| Compound | Symmetry | Case | Functional | Calculated VBM–CBM gap [eV] |
|---|---|---|---|---|
| orthorhombic Zn2BeO3 | Imm2 | - | HSE06 hybrid DFT | 3.59 |
| monoclinic OsGe2 | C2/m | - | r2SCAN-L | 0.00 |
| orthorhombic Ca3B2N4 | Cmce | - | HSE06 hybrid DFT | 3.65 |
| cubic Cu7Si | Fm-3m | - | r2SCAN meta-GGA | 0.00 |
| cubic LiHfRhGe | F-43m | - | DD-RSH-CAM | 1.86 |
| tetragonal CuAgAu2 | P4/mmm | - | HSE06 hybrid DFT | 0.00 |
| Cd2SnSe3S | Cm | +3.6% uniaxial strain along [001], other dimensions held | HSE06 hybrid DFT | 2.13 |
| orthorhombic Pd3CuAg2 | Cmmm | - | r2SCAN meta-GGA | 0.00 |
| orthorhombic CaNiIn2(001) slab | Cmcm | 3.8-Å-thick slab | HSE06 hybrid DFT | 0.00 |
| Al3OF7 | Cmcm | - | GW (G0W0 from r2SCAN) | 11.64 |
| triclinic C20H24N4O6 | P-1 | - | HSE06 hybrid DFT | 4.36 |
| K2AuH | R-3m | - | r2SCAN meta-GGA | 2.54 |